DFT results

r²SCAN+U run on triclinic RbCeSn2Br8 [P-1, No. 2] finished: centre of gravity of the occupied Sn 5s states with respect to the top of the valence band = -5.07 eV, Sn 5p orbital occupancy per atom = 1.4, Br 4p orbital occupancy per atom = 5.4, centre of gravity of the occupied Br 4p states with respect to the top of the valence band = -2.12 eV
r²SCAN+rVV10 run on orthorhombic BaLaAgTe2S [Cmcm, No. 63] finished: centre of gravity of the occupied La 4f states with respect to the top of the valence band = -1.17 eV, Te 5s orbital occupancy per atom = 1.8, centre of gravity of the occupied Te 5s states with respect to the top of the valence band = -10.12 eV, Te 5p orbital occupancy per atom = 4.9, centre of gravity of the occupied Te 5p states with respect to the top of the valence band = -1.63 eV, S 3p orbital occupancy per atom = 5.0
r²SCAN+rVV10 run on rhombohedral MgGa2Te4 [R-3m, No. 166] finished: centre of gravity of the occupied Te 5p states with respect to the top of the valence band = -2.61 eV
r²SCAN+rVV10 run on K3SbSe3S [R3c] finished: centre of gravity of the occupied Se 4p states with respect to the top of the valence band = -1.23 eV, S 3p orbital occupancy per atom = 4.9, centre of gravity of the occupied S 3p states with respect to the top of the valence band = -1.44 eV